Computed values

TiWTc in Cmcm by r2SCAN => formation energy relative to the convex hull 0.0 meV atom⁻¹, cohesive energy per atom 6.71 eV per atom, total density of states (TDOS) at EF 0.41 per eV per atom, unenhanced Sommerfeld coefficient γ 2.91 mJ/(mol K²), theoretical density 11.97 g/cm^3, formation energy E_f calculated with spin–orbit coupling (SOC) -0.397 eV per atom
vanadium diselenide (VSe2) in C2/m by r2SCAN+rVV10 => formation energy relative to the convex hull 10 meV atom⁻¹, cohesive energy per atom 4.29 eV per atom, total density of states (TDOS) at EF 0.44 per eV per atom, unenhanced Sommerfeld coefficient γ 3.09 mJ/(mol K²), theoretical density 5.62 g/cm^3
La₂MgIr₄Ge₃ in P-4m2 by r2SCAN => formation energy relative to the convex hull 0.0 meV atom⁻¹, cohesive energy per atom 5.79 eV per atom, total density of states (TDOS) at EF 0.64 per eV per atom, unenhanced Sommerfeld coefficient γ 15.1 mJ/(mol K²), theoretical density 11.31 g/cm^3, formation energy E_f calculated with spin–orbit coupling (SOC) -0.807 eV per atom
HfFe₄Si₂ in Pnnm by r2SCAN => formation energy relative to the convex hull 42 meV atom⁻¹, cohesive energy per atom 5.28 eV per atom, total density of states (TDOS) at EF 0.42 per eV per atom, unenhanced Sommerfeld coefficient γ 6.93 mJ/(mol K²), theoretical density 8.37 g/cm^3, formation energy E_f calculated with spin–orbit coupling (SOC) -0.375 eV per atom
Ba₂Cu₂NiF₁₂ in P-1 by r2SCAN+U => S_vib at 50 K 37 J/(mol K), S_vib at 100 K 124 J/(mol K), S_vib at 200 K 296 J/(mol K), S_vib at 298 K 432 J/(mol K), S_vib at 600 K 704 J/(mol K), S_vib at 1000 K 915 J/(mol K)
TlFeSe2 in C2/m by PBEsol+DMFT (remark: not the ground state) => γel 11.508 mJ/(mol K²)
SrNi₂Ir₃ in P6/mmm by r2SCAN => formation energy relative to the convex hull 33 meV atom⁻¹, cohesive energy per atom 5.58 eV per atom, total density of states (TDOS) at EF 0.94 per eV per atom, unenhanced Sommerfeld coefficient γ 13.32 mJ/(mol K²), theoretical density 13.36 g/cm^3, formation energy E_f calculated with spin–orbit coupling (SOC) -0.179 eV per atom
TaSiAs in P4/nmm by PET-OMAD-S (machine-learned potential) => S(298.15 K) 81.69 J/(mol K)
BaLa₅Zn₆ in Cmmm by r2SCAN => formation energy relative to the convex hull 41 meV atom⁻¹, cohesive energy per atom 2.82 eV per atom, total density of states (TDOS) at EF 0.88 per eV per atom, unenhanced Sommerfeld coefficient γ 25.0 mJ/(mol K²), theoretical density 6.19 g/cm^3
TmCo₂Ge₂ in I4/mmm by r2SCAN => formation energy relative to the convex hull 0.0 meV atom⁻¹, total density of states (TDOS) at EF 0.34 per eV per atom, unenhanced Sommerfeld coefficient γ 4.05 mJ/(mol K²), theoretical density 9.38 g/cm^3, net magnetic moment excluding 4f moments 0.00 μB per formula unit
K₂Zr(BO₃)₂ in R-3m by r2SCAN => constant-volume heat capacity at 50 K 34 J/(mol K), constant-volume heat capacity at 100 K 91 J/(mol K), constant-volume heat capacity at 200 K 153 J/(mol K), constant-volume heat capacity at 298 K 187 J/(mol K), constant-volume heat capacity at 600 K 238 J/(mol K), constant-volume heat capacity at 1000 K 258 J/(mol K)
ScRh₂IrB in P4/mmm by r2SCAN => formation energy relative to the convex hull 18 meV atom⁻¹, cohesive energy per atom 6.43 eV per atom, total density of states (TDOS) at EF 0.59 per eV per atom, unenhanced Sommerfeld coefficient γ 7.00 mJ/(mol K²), theoretical density 10.93 g/cm^3, formation energy E_f calculated with spin–orbit coupling (SOC) -0.773 eV per atom
HfZrTi2Mn2Ru2 in P-4m2 by PBEsol+DMFT => γel 26.312 mJ/(mol K²)
Ca₂Sb in I4/mmm by r2SCAN+rVV10 => S_vib at 50 K 13.8 J/(mol K), S_vib at 100 K 43.2 J/(mol K), S_vib at 200 K 87.0 J/(mol K), S_vib at 298 K 115.2 J/(mol K), S_vib at 600 K 166.5 J/(mol K), S_vib at 1000 K 204.6 J/(mol K)
ZnBe₂Te₃ in Cc by r2SCAN => constant-volume heat capacity at 50 K 45.0 J/(mol K), constant-volume heat capacity at 100 K 81.0 J/(mol K), constant-volume heat capacity at 200 K 116.4 J/(mol K), constant-volume heat capacity at 298 K 131.4 J/(mol K), constant-volume heat capacity at 600 K 144.6 J/(mol K), constant-volume heat capacity at 1000 K 147.6 J/(mol K)
Zr₂RuIn in P4/mmm by PBEsol+DMFT => γel 8.556 mJ/(mol K²)
Zr2NiSbP in P63/mmc, +2.4% biaxial strain in the (0001) plane by PBEsol+DMFT => γel 4.575 mJ/(mol K²)
Hf₃Zr₂NbN₆ in C2/m by r2SCAN => formation energy relative to the convex hull 60 meV atom⁻¹, cohesive energy per atom 7.27 eV per atom, total density of states (TDOS) at EF 0.28 per eV per atom, unenhanced Sommerfeld coefficient γ 7.9 mJ/(mol K²), theoretical density 10.64 g/cm^3, formation energy E_f calculated with spin–orbit coupling (SOC) -1.794 eV per atom
PtMo₂Se₂Te₄ in P-6m2, +1% biaxial strain in the (0001) plane by PBEsol+DMFT => γel 9.000 mJ/(mol K²)
Lu₂Cu₂S₅ in P4₂/m, on the lattice of La2Cu2S5 by PBEsol+DMFT => γel 8.568 mJ/(mol K²)
ZrN in P63/mmc by r2SCAN, harmonic, at constant volume => CV(298 K) from r2SCAN harmonic phonons 38.6 J/(mol K) [measured: ZrN (Fm-3m): heat capacity = 40.27 J/(mol K) (298 K)]
CuAg₃Zn₁₂ in P4/mmm by r2SCAN => formation energy relative to the convex hull 45 meV atom⁻¹, cohesive energy per atom 1.89 eV per atom, total density of states (TDOS) at EF 0.25 per eV per atom, unenhanced Sommerfeld coefficient γ 9.3 mJ/(mol K²), theoretical density 8.47 g/cm^3
TiW₂Mn in F-43m, (110) surface plane, 6.5 Å film by PBEsol+DMFT => γel 24.832 mJ/(mol K²)
La2PdPtAu in P21/m by r2SCAN => formation energy relative to the convex hull 99 meV atom⁻¹, cohesive energy per atom 5.16 eV per atom, total density of states (TDOS) at EF 0.64 per eV per atom, unenhanced Sommerfeld coefficient γ 7.55 mJ/(mol K²), theoretical density 10.68 g/cm^3, formation energy E_f calculated with spin–orbit coupling (SOC) -0.939 eV per atom